First-principles data

| crystal | symmetry | case | experimental value | theory | remark | result |
|---|---|---|---|---|---|---|
| Y₂Pt₄AuGe₃ | #115 | - | - | r²SCAN | - | occupation n_4d per Y atom 2.0; DOS-weighted average of E − EF over occupied Y 4d states -3.09 eV; occupation n_5d per Pt atom 9.0; DOS-weighted average of E − EF over occupied Pt 5d states -4.04 eV; occupation n_5d per Au atom 9.6; DOS-weighted average of E − EF over occupied Au 5d states -4.79 eV |
| Sc₄PS₂ | #63 | - | - | r²SCAN | - | lightness (L*) 71; CIE 1976 a* coordinate 1; b* value 6; chroma (C*ab) 6 |
| Ti₂RhCuAl₂ | #187 | - | - | MACE-MPA-0 (machine-learned potential) | - | lowest optical phonon frequency at Γ (imaginary shown as negative) 42.67 cm⁻¹ |
| LaNi3Zn2 | - | (110) film, about 12 Å thick (on the ordered crystal's own axes), with Co for the outermost Ni | - | HSE06 | - | mean density of states in a window of roughly ±0.2 eV centred on EF 0.349 states/eV per atom; spin polarisation in the vicinity of the Fermi level -8.83 %; largest local magnetic moment (spin contribution) 1.868 Bohr magnetons |
| TiPtBi | #166 | - | - | r2SCAN+rVV10 | - | lightness (L*) 77; CIE 1976 a* coordinate 0.00; b* value 1; chroma (C*ab) 1 |
| Ti₂In₀.₂₅Al₀.₇₅N | #194 | chemically disordered alloy | - | r²SCAN | - | average nearest-neighbor distance d(Ti–In) 2.89 Å; average nearest-neighbor distance d(Ti–Al) 2.85 Å; mean nearest-neighbour In–In distance 3.06 Å; average nearest-neighbor distance d(In–Al) 3.02 Å; mean nearest-neighbour Al–Al distance 2.98 Å |
| Na₂Sb₄O₇ | #15 | - | - | r²SCAN | - | B/G 1.62; longitudinal wave speed cL 3.06 km s⁻¹; transverse elastic wave velocity vt 1.78 km s⁻¹; average acoustic velocity 1.97 km s⁻¹; θD 223 K; theoretical minimum κL 0.53 W m-1 K-1 |
| Ba₂Au₆AlSi | #71 | - | - | r²SCAN | - | average Bader volume per Ba atom 26.8 Å^3; average Bader volume per Au atom 28.8 Å^3; average Bader volume per Al atom 6.7 Å^3; average Bader volume per Si atom 11.7 Å^3 |
| YMg₆Ti | #123 | - | - | r²SCAN | - | yttrium electric field gradient (Vzz) -2.63 ×10²¹ V/m²; asymmetry parameter of the electric field gradient at Y 0.00; titanium electric field gradient (Vzz) -0.69 ×10²¹ V/m²; asymmetry parameter of the electric field gradient at Ti 0.00; magnitude of CQ(Ti) 4.15 MHz; highest nuclear quadrupole resonance frequency of titanium 0.889 MHz |
| CdHgTeSe | #8 | - | - | PBEsol | - | bulk modulus 46 GPa |
| CsPb(CO₃)F | #187 | electrons in the conduction band | - | r2SCAN+SOC | - | thermopower at 900 K for a doping level of 1e+18 cm⁻³ -693 μV K⁻¹; thermopower at 900 K for a doping level of 1e+19 cm⁻³ -495 μV K⁻¹; thermopower at 900 K for a doping level of 1e+20 cm⁻³ -301 μV K⁻¹; thermopower at 900 K for a doping level of 1e+21 cm⁻³ -134 μV K⁻¹ |
| Mn₈N | #139 | - | - | r²SCAN | - | bare intraband plasma frequency ħω_p 3.35 eV; lowest plasmon energy ħω_pl 14.61 eV; solar absorptivity of the opaque material 51 %; daylight transmittance of a 10 nm film 35 %; hyperbolic bandwidth 0.00 eV; ⟨ε2^inter⟩ (800–2500 nm) 23 |
| R3m BaTiO3(11-20) on I-42d ZnGeAs2(101), fit 2 | - | - | - | r2SCAN+rVV10 with HSE06 band edges | - | valence band lineup (film measured from the substrate) -3.20 eV; conduction band lineup (film measured from the substrate) -0.555 eV |
| zinc gallate (110) (Fd3̄m)/silicon carbide (110) (F4̄3m) junction | - | - | - | r2SCAN+rVV10 with HSE06 band edges | - | valence band lineup (film measured from the substrate) -1.67 eV; conduction band lineup (film measured from the substrate) 0.53 eV |
| Li₂CuBiS₄ | #121 | - | - | HSE06 | doubtful: the cell and its end members may not have kept one structure | ΔH_mix relative to Cu₃BiS₄ (I4̄2m) and Li₃BiS₄ (I4̄2m) 6.763 meV atom⁻¹ |
| MgSnF₆ | #163 | - | - | HSE06 | - | computed minimum direct energy gap 7.571 eV; median of the optical transition energies 16.46 eV |
| RbKS₂ | #189 | - | - | r2SCAN+rVV10 | - | computed Eg (direct) 2.00 eV |
| Au₂SbTe | #166 | - | - | r²SCAN | - | average Bader volume per Au atom 23.2 Å^3; average Bader volume per Sb atom 22.2 Å^3; average Bader volume per Te atom 25.7 Å^3 |
| FeAlW₂O₈ | #2 | - | - | r2SCAN+U and HSE06 | - | ε(0) 22.8 |
| Cu2MgSiS4 | Pmn21 | erbium substituting for copper, under the most favorable growth conditions for the defect | - | r2SCAN with HSE06 band edges | - | formation energy (EF = Eg/2) 4.00 eV |
| Cu₂MoO₄ | #227 | - | - | r2SCAN+SOC | - | valence-band split-off energy 0.046 eV; spin-orbit-induced spin splitting in the valence band 0.00 meV; valence-band spin-splitting coefficient α 0.00 eV Å; conduction-band spin splitting 0.00 meV; conduction-band spin-splitting coefficient α 0.00 eV Å |
| ScPSe₂S₂ | #2 | T/K = 600 | - | r2SCAN+rVV10 | - | lattice contribution to the thermal conductivity parallel to a 1.7 W m-1 K-1; lattice thermal conductivity κl in the b direction 1.2 W m-1 K-1; κph ∥ c 0.46 W m-1 K-1 |
| Y₂ZnGe | #12 | - | - | r²SCAN | - | mean density of states in a window of roughly ±0.4 eV centred on EF 0.491 states/eV per atom; VRH shear modulus G 35.03 GPa; isotropic Young's modulus in the Voigt–Reuss–Hill (VRH) scheme 90.42 GPa; Poisson's ratio (Hill) 0.291; longitudinal wave speed cL in a polycrystal 4.495 km s⁻¹; aggregate shear-wave velocity VS 2.442 km s⁻¹ |
| L21 Co₂FeAl | - | under biaxial strain of -1% in the (001) plane | unstrained Co2FeAl (Fm-3m): saturation moment per atom 1.38 μB (at 4.2 or 5 K) | PBEsol+SOC | - | magnetization M 1.23 μB per atom |
| melt-quenched amorphous O-Ga (40 at.% Ga, balance O) | - | Pt_Ga | - | HSE06 | this method failed its lab check; a learned potential made the glass | σ of ε(+1/0) − E_VBM over sites 0.55 eV; σ of ε(0/-1) − E_VBM over sites 0.37 eV; σ of ε(+1/-1) − E_VBM over sites 0.42 eV |
| BaGe(SO₄)₂ | #166 | - | - | HSE06 | - | computed energy band gap 5.22 eV |
| GeS | #44 | - | - | r²SCAN | - | Kurtz–Perry effective second-harmonic generation coefficient dKP 21.9 pm/V; maximum SHG coefficient d for parallel pump and harmonic polarizations 50.3 pm/V; nonlinear optical Miller delta δM 0.062 pm/V |
| SrPdSi₃ | #107 | As_Si (5-fold site), 1 out of 27 | - | optB88-vdW | doubtful: it includes the strain energy of another functional's geometry | substitution energy E_sub -0.25 eV |
| SrSn₃Se₄ | #6 | - | - | HSE06 | - | computed energy band gap 0.89 eV |
| K₂IrCuH₆ | #164 | - | - | r²SCAN | - | avg. Bader charge (K) 0.82 e; avg. Bader charge (Ir) 0.05 e; avg. Bader charge (Cu) 0.35 e; avg. Bader charge (H) -0.34 e |
| K₂MnCr₂S₆ | #12 | - | - | r²SCAN | - | spontaneous magnetization 0.44 T |
| LiZnPSe4 | I-4 | at 600 K | - | r2SCAN+rVV10 | - | 3rd-order/2nd-order force ratio in percent for thermal displacements with classical statistics 26; Γ_4ph as a percentage of Γ_total for heat-carrying phonons 25; percentage of lattice thermal conductivity from wave-like tunnelling 11 |